First-principles data

Formula & Symmetry & Method & Remark & Result \\
\hline
Al$_{10}$B$_{20}$Co$_{31}$Fe$_{39}$ glass & - & r2SCAN & a learned potential made the glass & vibrational entropy at 300 K 2.86 k_B per atom; E$_{ZPE}$ 51.3 meV per atom \\
SrIr2As2 & I4/mmm & PBEsol & - & wavenumber of the lowest-lying optical phonon at the Brillouin zone centre (negative if imaginary) 90.07 cm-1; coefficient of linear expansion at 300 K averaged over the three principal axes 9.299 10⁻⁶/K; Grüneisen coefficient at a temperature of 300 K 1.293; C$_p$(300 K) 121.85 J/(mol K); S(298.15 K) 201.65 J/(mol K) \\
Y7Co3 & P21 & r2SCAN & - & convex hull distance ΔE$_{hull}$ 72 meV per atom; cohesive energy 4.30 eV atom⁻¹; DOS at E$_F$ 0.72 per eV per atom; bare electronic specific heat coefficient γ 17.0 mJ/(mol K²); mass per unit volume 5.25 g/cm³ \\
RuCuZn2 & Fm-3m & r2SCAN & - & convex hull distance ΔE$_{hull}$ 85 meV per atom; cohesive energy 3.34 eV atom⁻¹; DOS at E$_F$ 0.25 per eV per atom; bare electronic specific heat coefficient γ 2.36 mJ/(mol K²); mass per unit volume 9.53 g/cm³ \\